According to MEAM (force field), NiTi (R-3m) has a unit cell volume (hexagonal axes, Z = 3) of 84.86 Å³ and a volume per atom of 14.14 Å³.
According to DFT-PBEsol, PuPd3C (Pm-3m) has a unit cell volume (Z = 1) of 77.28 Å³.
According to DFT-PBEsol, NaO (P-62m) has a unit cell volume of 147.3 Å³ and a number of atoms in the cell of 12.
At the DFT-PBEsol level, Ba1 Sr1 Te2 (R3m) shows a unit cell volume (hexagonal axes) of 467.0 Å³ and a number of formula units Z of 3.
At the DFT-r2SCAN level, As1 B2 Sb1 (R3m) shows a unit cell volume (hexagonal axes, Z = 3) of 191.4 Å³ and a volume per atom of 15.95 Å³.
According to AM05, Mn1 O4 Pb2 (P-42_1c) has a unit cell volume (Z = 8) of 847.8 Å³ and a volume per atom of 15.14 Å³.
At the r²SCAN+D3(BJ) level, C5H4N2O3Se2 (P-1) shows a unit cell volume (32 atoms) of 372.6 Å³ and a volume per atom of 11.64 Å³.
At the SCAN+rVV10 level, Pb1 Sb3 (R-3m) shows a unit cell volume (hexagonal axes, Z = 6) of 720.6 Å³.
At the DFT-PBEsol level, AlB5N3As3 (Cm) shows a unit cell volume of 249.4 Å³ and a number of atoms in the cell of 24.
According to rigid-ion Morse (force field), cubic perovskite CaSnO3 has a unit cell volume of 64.70 Å³ and a number of formula units Z of 1.
At the DFT-r2SCAN level, Cu1 Hg2 O6 Te1 (C2/m) shows a unit cell volume of 249.2 Å³, a number of formula units Z of 2 and a volume per atom of 12.46 Å³.
According to DFT-PBEsol, As2 Lu3 S1 (P-3m1) has a unit cell volume (Z = 1) of 126.0 Å³ and a volume per atom of 21.00 Å³.
At the DFT-PBE level, Cu2MgSiO4 (P-3m1) shows a unit cell volume (Z = 1) of 87.92 Å³.
At the DFT-r2SCAN level, Ir2 Mg1 O6 (P4_2/mnm) shows a unit cell volume of 189.7 Å³, a number of atoms in the cell of 18 and a volume per atom of 10.54 Å³.
At the PET-OMat-S (machine-learned potential) level, Al1 Cu2 Ti3 (Pmmn) shows a unit cell volume of 180.7 Å³ and a number of formula units Z of 2.
At the HSEsol level, Na1 Sb1 Se2 (C2/c) shows a unit cell volume (16 atoms) of 421.1 Å³ and a volume per atom of 26.32 Å³.